formula; space group; system; functional; remark; magnetization M [μB per atom]
N6Np2Ra3; I4/mmm, no. 139; -; r²SCAN; -; 0.00
CsH6K2Mn; I4/mmm, no. 139; -; r²SCAN; -; 0.00
cubic antiperovskite AuCa3N; -; -; r²SCAN+rVV10; -; 0.00
NiS6V3; P-1, no. 2; -; r²SCAN; -; 0.30
Al5C3N; P63/mmc, no. 194; -; r²SCAN; -; 0.00
Mn3PdS6; R-3, no. 148; -; r²SCAN; -; 0.00
Al4Ir2RhTi; R-3m, no. 166; (11-20)-oriented surface, 10.7 Å thick layer; HSE06; not the ground state; 0.13
Al4FeNi2; I4/mmm, no. 139; -; r²SCAN-L; -; 0.18
triclinic NiO6V2; -; -; r²SCAN+U; the magnetic order is undecided; 0.22
CrKS2; P-3m1, no. 164; (10-10)-oriented surface, 9.3 Å thick layer; HSE12; -; 0.75
NiRh2; Pmmm; -; r²SCAN; -; 0.00
InP5Zn4; Pca21, no. 29; -; r²SCAN+rVV10; -; 0.00
Bi6O12Sn; R-3, no. 148; -; r²SCAN; -; 0.10
V4ZnC2Sb; P-6m2; -; r²SCAN; -; 0.00
Ag3Ti2; P4/nmm, no. 129; (110)-oriented surface, 9.4 Å thick layer; LDA; -; 0.22
Mn2Pd5Si; Pbam, no. 55; -; r²SCAN; -; 0.00